* Yb2ScSbO6 [P21/c, #14]: r2SCAN meta-GGA average volume per atom 12.4 Å^3/atom